First-principles data

When melilite-type BeCa₂Si₂O₇ (for T = 300 K) is calculated with DFT (r2SCAN), the size of cubic forces relative to harmonic forces in per cent for classical thermal motion is 14, the Γ_4ph as a percentage of Γ_total for heat-carrying phonons is 19 and the off-diagonal contribution to lattice thermal conductivity in percent is 19.

When trigonal NiLaIO₆ (P312, #149) (for T = 300 K) is calculated with DFT (r2SCAN), the size of cubic forces relative to harmonic forces in per cent for classical thermal motion is 14, the Γ_4ph as a percentage of Γ_total for heat-carrying phonons is 4 and the off-diagonal contribution to lattice thermal conductivity in percent is 3.